Calculated properties

formula	space group	functional	result
Sn₄Ge₂HfSiO₁₆	Fmmm, no. 69	DFT-PBE	conventional cell volume 1085 Å³; number of formula units Z 4
NaCoZr₂F₁₁ (sodium cobalt zirconium fluoride)	C2/m, no. 12	PBE+U	conventional cell volume (30 atoms) 442.2 Å³